Calculated properties

r²SCAN+SOC predicts that As8Te9 [R-3m] (remark: The undoped crystal's own electrons and holes change the coefficient by 10 μV/K or more up to 10¹⁹ per cm³ at 300 K, up to 10²⁰ at 600 K and up to 10²⁰ at 900 K, and the second set's often at heavier doping and lower temperature too. Those values, of which some even have their sign reversed, hang on the overlap, and on giving electrons and holes the same relaxation time. r2SCAN can close a real gap. HSE06 gives these bands no gap) has an intrinsic a-axis thermopower at 300 K of -26 uV/K. DFT (PBEsol) predicts that Sc2CF2 [P-3m1] has an incompressibility of 52 GPa. DFT (r2SCAN) gives Ir₂Rh₃Mn₂ [C2/m] a plasma frequency ω_p of 3.25 eV, a v_F,rms of 2.54 ×10⁵ m/s, an interconnect figure of merit ρλ of 13.0 ×10⁻¹⁶ Ω m², a minimum plasma frequency of 2.65 eV, a ħω_p (max) of 3.52 eV and a ρλ product along the best axis of 10.9 ×10⁻¹⁶ Ω m². DFT (r2SCAN) predicts that Ga₃NiLa₂ [Cm] has a plasma frequency ω_p of 2.93 eV, a v_F,rms of 3.22 ×10⁵ m/s, an interconnect figure of merit ρλ of 19.7 ×10⁻¹⁶ Ω m², a minimum plasma frequency of 2.77 eV, a ħω_p (max) of 3.16 eV and a ρλ product along the best axis of 17.0 ×10⁻¹⁶ Ω m². DFT (r2SCAN) predicts that the (100) surface of MgHf3N4 [Pm-3m] has an E_surf of 1.61 J/m². PBEsol on HSE06 bands+SOC predicts that strontium telluride (SrTe) [F4̄3m] has a one-third of the trace of the electron mobility tensor at 300 K of 87.98 cm²/Vs. r²SCAN+U predicts that CaLa2FeO6 [C2/m] has a Curie-Weiss temperature θ_CW of -24 K. DFT (PBEsol) predicts that PtNa₂O₃ [C2/m] has a VRH shear modulus G of 55.22 GPa, an aggregate Young's modulus Y (VRH) of 140.9 GPa, a Poisson's ratio (Voigt–Reuss–Hill average) of 0.276, an aggregate compressional wave velocity V_P of 5.010 km s⁻¹ and a polycrystalline transverse sound velocity of 2.787 km s⁻¹. r²SCAN with HSE06 band edges predicts that a N-on-O substitution (NO) in Cd₅OS₄ [I4̄m2] has a no. of unpaired e⁻ (charge 0) of 1 and a no. of unpaired e⁻ (charge -1) of 0.00. r²SCAN+rVV10 gives PdFeHf₂Sb₂ [I4̄2d] an average volume per atom of 19.5 A^3/atom. DFT (r2SCAN) gives Ti₅Sr₄Si₄O₂₂ [C2/m] a shear modulus G of 64 GPa and a Young's modulus of 168 GPa. PET-OMat-S (machine-learned potential) predicts that Ga₃Sc₅N₈ [P2/m] has a VRH shear modulus G of 101.5 GPa, an aggregate Young's modulus Y (VRH) of 259.9 GPa, a Poisson's ratio (Voigt–Reuss–Hill average) of 0.280, an aggregate compressional wave velocity V_P of 8.000 km s⁻¹, a polycrystalline transverse sound velocity of 4.426 km s⁻¹ and a Debye characteristic temperature from elastic data of 661.5 K. DFT (r2SCAN) predicts that tetragonal lanthanum vanadate [I4₁/amd] has a maximum phonon wavenumber of 942 cm⁻¹, a frequency of the uppermost LO branch as q → 0 of 942 cm⁻¹, an average phonon frequency of 368 cm⁻¹, a θ_D (from mean phonon frequency) of 705 K, a maximum phonon gap width Δω_max of 263 cm⁻¹ and a zero-point energy of 68.4 meV atom⁻¹. evGW0@r²SCAN gives Ag₂CaBaAsP [C2/m] a calculated bandgap energy of 0.29 eV. PET-OMAD-S (machine-learned potential) gives Nb2W3 [R-3m] an average volume per atom of 16.3 A^3/atom. DFT (PBEsol) gives Hg2SeTe [Pmn21] (on the lattice of Cd2SeTe) a calculated bandgap energy of 0.00 eV.